Simulation summary

compound & symmetry & system & method & result & expt. \\
\hline
Sc-Pt-Ga-Sn compound Sc2Pt2Ga3Sn & Cm & - & r²SCAN & resistivity × MFP, worst axis 36.9 ×10⁻¹⁶ Ω m² & - \\
cesium magnesium chloride CsMgCl3 & P63/mmc & absolute temperature 300 K & r2SCAN+rVV10 & frequency at which the normalised accumulated lattice thermal conductivity reaches 50% 100 cm-1; frequency at which the normalised accumulated lattice thermal conductivity reaches 90% 259 cm-1 & - \\
lithium europium antimonide LiEuSb & Pnma & - & r2SCAN+rVV10 & formation energy from the elements -1.12 eV atom⁻¹ & - \\
V-Rh-Ir compound V2RhIr & Amm2 & - & r²SCAN & resistivity × MFP, worst axis 23.9 ×10⁻¹⁶ Ω m² & - \\
Sc-Au-Ag compound ScAuAg & P4/mmm & - & HSE & calculated Eg 0.00 eV & - \\
CaCrZr2N4 & Cmcm & - & r²SCAN & plasma energy ħω_p 2.18 eV; vF,rms 2.82 ×10⁵ m/s; bulk resistivity × electron mean free path 31.3 ×10⁻¹⁶ Ω m²; lowest plasma frequency ωp 0.73 eV; maximum plasma frequency 3.26 eV; best-axis ρλ 14.3 ×10⁻¹⁶ Ω m² & - \\
strontium tin sulfide Sr2SnS4 & P21/m & - & r²SCAN & formation energy from the elements -1.59 eV atom⁻¹ & - \\
aluminum tantalum oxide AlTaO4 & C2/m & at the lattice parameters of GaTaO4 & DSH & calculated Eg 7.33 eV & - \\
YHSe & P-6m2 & electrons & r2SCAN with spin–orbit coupling & thermoelectric power (TEP) at 600 K with doping of 1e+18 per cubic centimetre -441 μV/K; thermoelectric power (TEP) at 600 K with doping of 1e+19 per cubic centimetre -250 μV/K; thermoelectric power (TEP) at 600 K with doping of 1e+20 per cubic centimetre -121 μV/K; thermoelectric power (TEP) at 600 K with doping of 1e+21 per cubic centimetre -92 μV/K & - \\
Li16Ta2ON8 & R-3 & - & r²SCAN & Li root mean square displacement (1D RMSD) at 298 K 0.107 Å; Ta root mean square displacement (1D RMSD) at 298 K 0.056 Å; O root mean square displacement (1D RMSD) at 298 K 0.077 Å; N root mean square displacement (1D RMSD) at 298 K 0.077 Å & - \\
lutetium copper oxide LuCuO2 & P63/mmc & (10-10)-oriented surface, CuO2 termination above 2 Lu & r²SCAN & position of filled surface states above the valence band edge 0.32 eV; depth of empty surface states below the conduction band minimum 0.14 eV; directionally averaged tensile surface stress 0.4 N/m & - \\
Sb4O5Br2 & P21/c & electron transport & r2SCAN with spin–orbit coupling & thermoelectric power (TEP) at 600 K with doping of 1e+18 per cubic centimetre -599 μV/K; thermoelectric power (TEP) at 600 K with doping of 1e+19 per cubic centimetre -402 μV/K; thermoelectric power (TEP) at 600 K with doping of 1e+20 per cubic centimetre -221 μV/K; thermoelectric power (TEP) at 600 K with doping of 1e+21 per cubic centimetre -95 μV/K & - \\
La2SbSe5 & Pbam & - & r2SCAN+rVV10 & ε″ (interband, 0.5 eV) 2.9; ε″ (interband, 0.75 eV) 2.9; ε″ (interband, 1 eV) 3.8; ε″ (interband, 1.25 eV) 7.1; ε″ (interband, 1.5 eV) 5.5; ε″ (interband, 2 eV) 8.6 & - \\
barium lutetium telluride BaLu2Te4 & Pnma & - & r2SCAN+rVV10 & mean Ba Bader volume 28.2 Å³; mean Lu Bader volume 15.9 Å³; mean Te Bader volume 44.3 Å³ & - \\
Pt7In3 & C2/m & - & r²SCAN & elastic stiffness constant C44 65.7 GPa; elastic stiffness constant C55 41.3 GPa; elastic stiffness constant C66 70.1 GPa; elastic stiffness constant C15 11.3 GPa; elastic stiffness constant C25 9.1 GPa; elastic stiffness constant C35 -9.0 GPa & - \\
2H-ZnS & - & +0.75% [0001]/[1-100] shear strain & HSE & calculated Eg 3.45 eV & unstrained ZnS (2H, P63mc): band gap = 3.91 eV (2 K, gap at Gamma) \\
Co-Ni compound CoNi2 & Pnma & - & r²SCAN & zz component of the Co electric-field-gradient tensor in its principal axis system -1.28 ×10²¹ V/m²; (Vxx − Vyy)/Vzz at the Co site 0.09; absolute value of the nuclear quadrupole coupling constant of cobalt 13.0 MHz; highest-frequency Co NQR line 2.78 MHz & - \\
Ti2AlN & R3m & - & r²SCAN & absolute value of the nuclear quadrupole coupling constant of nitrogen 0.172 MHz; highest-frequency N NQR line 0.129 MHz & - \\
Li5HCl4 & I4/mmm & +1% strain applied along the [110] axis & GGA-PBEsol & strain energy per atom 0.185 meV atom⁻¹; uniaxial tensile stress (negative in compression) 0.512 GPa & - \\
copper magnesium cobalt fluoride CuMgCoF6 & C2/c & absolute temperature 300 K & r2SCAN+U & κph 3.3 W m-1 K-1; monoisotopic lattice thermal conductivity 3.3 W m-1 K-1; lattice thermal conductivity including grain-boundary scattering (100 nm grains) 2.9 W m-1 K-1; phonon thermal diffusivity Dph 1.0 mm²/s; ρc_v 3.13 MJ/(m³ K); anharmonic linewidth/frequency (heat-capacity-weighted, %) 3.2 & - \\
monolayer GeSe on Au(111) & - & - & r2SCAN+rVV10 & work per unit area to rigidly separate the interface 0.933 J m-2; out-of-plane spacing between the 2D layer and the electrode 2.744 Å; work function Φ of the contact 5.269 eV; sheet-induced vacuum level shift -0.626 eV & - \\
Sr6BiP2I3 & C2/m & - & r2SCAN+rVV10 & bismuth 6s occupation number per atom 1.8; mean energy of the filled bismuth 6s states measured from the valence band edge -9.63 eV; bismuth 6p occupation number per atom 5.0; mean energy of the filled bismuth 6p states measured from the valence band edge -0.96 eV; phosphorus 3p occupation number per atom 5.0; mean energy of the filled phosphorus 3p states measured from the valence band edge -1.39 eV & - \\
Tl3OF & P21/m & - & HSE & calculated direct band gap 1.45 eV; calculated band gap in the presence of spin-orbit coupling 1.02 eV; calculated SOC-corrected minimum direct gap 1.36 eV & - \\
sodium lutetium sulfide NaLuS2 & R-3m & absolute temperature 600 K & r²SCAN & lattice thermal conductivity along the a axis within a single 100 nm grain 2.2 W m-1 K-1; lattice thermal conductivity κL of an individual 100 nm crystallite along the b axis 2.2 W m-1 K-1; intragrain lattice thermal conductivity along c for a grain size of 100 nm 0.69 W m-1 K-1 & - \\